glassy Te0.37As0.32Sb0.31 was studied in r2SCAN+rVV10 (remark: a learned potential made the glass), where its vibrational entropy at 300 K equals 5.60 k_B per atom and its zero-point energy equals 20.4 meV/atom.